Simulation summary

Within DFT-HSE06, La2ZnIn (Pmm2) is found to have a lowest zone-center optical phonon frequency (negative if imaginary) of 24.05 cm-1.
Within DFT-r2SCAN, LiSbF6 (lithium hexafluoroantimonate) (Fm-3m) is found to have a lowest zone-center optical phonon frequency (negative if imaginary) of -51.29 cm-1, a mean high-frequency relative permittivity of 1.863, a directionally averaged long-wavelength refractive index of 1.365 and a birefringence (ne − no) of 0.000.
Within DFT-HSE06, In2Ga4PAs5 (Pmm2) (uniaxial strain ε = -2.4% along [001]) is found to have a lowest zone-center optical phonon frequency (negative if imaginary) of 53.27 cm-1.
Within DFT-PBEsol, CaCu2SiS4 (I-42m) is found to have a lowest zone-center optical phonon frequency (negative if imaginary) of 57.27 cm-1, a mean high-frequency relative permittivity of 7.069, a directionally averaged long-wavelength refractive index of 2.659 and a birefringence (ne − no) of -0.103.
Within DFT-PBEsol, a sheet of SnMgSSe (+2.25% biaxial strain in its plane) is found to have a lowest zone-center optical phonon frequency (negative if imaginary) of 30.82 cm-1.
InNiSn (P4/nmm) was studied in MACE-MPA-0 (machine-learned potential), where its lowest zone-center optical phonon frequency (negative if imaginary) equals 55.75 cm-1.
Within PET-MAD-S 1.6 (machine-learned potential), HfTaNbC3 (P3m1) is found to have a lowest zone-center optical phonon frequency (negative if imaginary) of 98.96 cm-1.
NbMo2Al (Ama2) was studied in PET-MAD-S 1.6 (machine-learned potential), where its lowest zone-center optical phonon frequency (negative if imaginary) equals 150.9 cm-1.